tetragonal Sr₂BiVO₆ (space group I4/m)
functional: MACE-MPA-0+D3(BJ) (machine-learned potential)
unit cell volume (Z = 2): 279.4 Å³